Simulation summary

Crystal  Space group  System  Theory  Largest host-atom relaxation distance [Å]
Nb5Pd2  I4/mmm, No. 139  neutral C interstitial, 35-atom supercell  DFT-r2SCAN  0.364